At the r²SCAN level, Ge3Si (P-4m2) shows a compliances at 0 K (S11 + S12) of 6.63 1/TPa, a compliances at 0 K (S13) of -2.30 1/TPa and a compliances at 0 K (S33) of 8.99 1/TPa.
At the r²SCAN level, orthorhombic TiPtSi (Pnma, #62) shows a compliances at 0 K (S11) of 4.53 1/TPa, a compliances at 0 K (S22) of 4.80 1/TPa, a compliances at 0 K (S33) of 3.50 1/TPa, a compliances at 0 K (S12) of -1.75 1/TPa, a compliances at 0 K (S13) of -0.85 1/TPa and a compliances at 0 K (S23) of -1.29 1/TPa.